{"formula": "ZrSe2 on PtTeSe", "xc": "r2SCAN+rVV10 with HSE06 band edges", "electron barrier from the lower sheet into the upper [eV]": -0.353}